Computed values

DFT-PBEsol predicts that LaAl2LuO6 [P3m1] has a unit-cell volume of 122.8 Å³, a number of formula units Z of 1 and a volume per atom of 12.28 Å³.
rev-vdW-DF2 gives monoclinic NbW3S4Te4 [Pm] a cell volume of 266.2 Å³ and a number of atoms in the cell of 12.
r²SCANh gives orthorhombic Zn2Si2AsP3 [P2221] a cell volume V (16 atoms) of 311.7 Å³.
DFT-PBEsol predicts that monoclinic Pb6C4SnGe [C2] has a cell volume (24 atoms) of 570.2 Å³.
r²SCAN+rVV10 gives rhombohedral Cr2Te2Se [R-3m] a unit cell volume (hexagonal axes, 15 atoms) of 355.9 Å³.
DFT-PBEsol predicts that purple plague (AuAl2) [Fm-3m] has a volume of the unit cell of 216.1 Å³, a number of formula units Z of 4 and a volume per atom of 18.01 Å³.
DFT-r2SCAN predicts that rhombohedral NaGdTe2 [R-3m] has a volume of the unit cell (hexagonal axes, 12 atoms) of 387.5 Å³.
r²SCAN+rVV10 predicts that triclinic Cu3VS3 [P1] has a conventional cell volume of 910.6 Å³, a number of formula units Z of 8 and a volume per atom of 16.26 Å³.
r²SCAN+U gives tetragonal FeCrWO6 [P42nm] a unit cell volume of 190.1 Å³ and a number of formula units Z of 2.
DFT-PBEsol predicts that Pd4Zn3Ag2 [Immm] has a unit-cell volume of 261.3 Å³, a number of atoms in the cell of 18 and a volume per atom of 14.51 Å³.
r²SCAN+rVV10 gives orthorhombic LaMnInTe3 [Pnma] a cell volume (Z = 4) of 767.8 Å³.
DFT-r2SCAN predicts that orthorhombic Rb2Au2Sn [Fdd2] has a cell volume of 1368 Å³, a number of formula units Z of 8 and a volume per atom of 34.20 Å³.
DFT-r2SCAN gives BaRe2O8 [P-3] a volume of the conventional unit cell (Z = 3) of 668.9 Å³.
DFT-r2SCAN gives defect chalcopyrite CdAl2Se4 [I-4] a unit-cell volume of 364.9 Å³, a number of formula units Z of 2 and a volume per atom of 26.07 Å³.
DFT-r2SCAN gives cubic Na2NiF6 [Fm-3m] a unit cell volume of 415.1 Å³ and a number of formula units Z of 4.
DFT-PBEsol gives orthorhombic Nb8Fe [Fmmm] a cell volume (36 atoms) of 598.9 Å³ and a volume per atom of 16.64 Å³.
DFT-r2SCAN predicts that tetragonal BeB2O4 [I-4] has a conventional cell volume of 96.74 Å³, a number of atoms in the cell of 14 and a volume per atom of 6.910 Å³.
DFT (LDA) gives NbVGa6 [C2/m] a cell volume V (16 atoms) of 232.5 Å³ and a volume per atom of 14.53 Å³.
rev-vdW-DF2 gives Pt3NiTe4 [R3m] a conventional cell volume (hexagonal axes, 24 atoms) of 536.3 Å³.
DFT-PBEsol predicts that hexagonal Fe3Pt3Sb2As [P-6] has a cell volume (9 atoms) of 153.4 Å³ and a volume per atom of 17.04 Å³.
LAK gives orthorhombic Sn2Si5C [Cmm2] a volume of the unit cell (Z = 2) of 335.6 Å³.
rev-vdW-DF2 predicts that rhombohedral Ni3Ga2Se2 [R-3m] has a volume of the conventional unit cell (hexagonal axes, 21 atoms) of 322.2 Å³ and a volume per atom of 15.34 Å³.
rev-vdW-DF2 gives cubic CsMgI3 [Pm-3m] a unit-cell volume of 197.8 Å³ and a number of formula units Z of 1.
DFT-PBEsol predicts that tetragonal CdY2ScN [P4/mmm] has a cell volume V (5 atoms) of 101.1 Å³ and a volume per atom of 20.23 Å³.
r²SCAN+U predicts that orthorhombic Fe2RhBO6 [Pna21] has a unit cell volume of 387.2 Å³ and a number of atoms in the cell of 40.
DFT-PBEsol gives orthorhombic MgZr2O5 [Cmcm] a cell volume V (32 atoms) of 427.8 Å³ and a volume per atom of 13.37 Å³.
PET-OMAD-S (machine-learned potential) predicts that cubic K2TeCl6 [Fm-3m] has a volume of the conventional unit cell of 1029 Å³ and a number of formula units Z of 4.
DFT-r2SCAN gives monoclinic Mg2ZrSnN4 [P2/m] a unit cell volume (Z = 1) of 90.75 Å³.
DFT-PBEsol predicts that tetragonal TaNb4 [I4/m] has a conventional cell volume (10 atoms) of 175.0 Å³ and a volume per atom of 17.50 Å³.
LDA+SOC gives rhombohedral Li2ZrTeO6 [R3] a volume of the unit cell (hexagonal axes) of 311.3 Å³ and a number of formula units Z of 3.
DFT-PBE gives trigonal CdHgTe2 [P3m1] a conventional cell volume of 146.3 Å³ and a number of formula units Z of 1.
DFT-PBEsol predicts that orthorhombic FeCoPdCu [Pmmm] has a unit cell volume (4 atoms) of 48.32 Å³ and a volume per atom of 12.08 Å³.